tetragonal RuAl3 (space group No. 136) by the RPA on the bulk modulus (on r²SCAN's orbitals) => B_RPA 114 GPa